Calculated properties

compound & symmetry & method & remark & net spin moment [μB/atom] & observed \\
\hline
BeZnSr$_{2}$O$_{4}$ & I$\bar{4}$ & r²SCAN & - & 0.00 & - \\
InLaF$_{6}$ & P2$_{1}$/m & r²SCAN+rVV10 & - & 0.00 & - \\
Pt$_{2}$MgLiSb$_{2}$ & P$\bar{4}$m2 & GGA-PBEsol & - & 0.00 & - \\
anti-Th3P4-type La$_{4}$Sb$_{3}$ & - & r²SCAN+rVV10 & - & 0.00 & - \\
VMnN$_{2}$ & Cmcm & r²SCAN & - & 0.00 & - \\
NiCaN$_{2}$ & Amm2 & r²SCAN & - & 0.00 & - \\
trigonal Ti$_{5}$Na$_{4}$O$_{12}$ & - & r²SCAN & - & 0.00 & - \\
Al$_{2}$CuNaO$_{4}$ & P$\bar{3}$m1 & r²SCAN & - & 0.00 & - \\
PbSrS$_{2}$ & I4$_{1}$/amd & r²SCAN & - & 0.00 & - \\
Rh$_{2}$RuCaB$_{2}$ & Cmmm & GGA-PBEsol & - & 0.00 & - \\
thallium hafnium chloride & R$\bar{3}$ & r²SCAN+rVV10 & - & 0.00 & - \\
BiMgBaAs & I4/mmm & r²SCAN+rVV10 & - & 0.00 & - \\
Ti$_{3}$O$_{3}$N$_{2}$ & Cmcm & GGA-PBEsol & - & 0.00 & - \\
monoclinic sodium cobalt silicate & - & r²SCAN & the magnetic order is undecided & 0.00 & - \\
NiTi$_{3}$Zr$_{3}$Te$_{2}$ & P$\bar{6}$2m & r²SCAN & - & 0.00 & - \\
Zr$_{3}$LiTe$_{6}$ & R$\bar{3}$ & r²SCAN+rVV10 & - & 0.00 & - \\
ordered Cs$_{0.5}$Li$_{0.5}$MnAs & P4/nmm & r²SCAN+rVV10 & - & 0.00 & - \\
spinel AlFeNiO$_{4}$ & Imma & GGA-PBE & - & 0.43 & AlFeNiO4 (Fd-3m): saturation moment per atom 0.0914 μB (annealed, extrapolated to 0 K) \\
Na4CoO4 & P212121 & r²SCAN & - & 0.00 & - \\
ordered Na$_{0.5}$Li$_{0.5}$GaTe$_{2}$ & I$\bar{4}$ & HSEsol & - & 0.00 & - \\
Li2TiGeO5 & P-1 & r²SCAN & - & 0.00 & - \\
SmTbMn2O6 & P21/m & r²SCAN+U+rVV10 & 4f moments left out & 0.80 & - \\
TaPaRb$_{2}$Se$_{6}$ & P6$_{3}$mc & r²SCAN+rVV10 & - & 0.00 & - \\
SbO(PO4) & C2/c & r²SCAN & - & 0.00 & - \\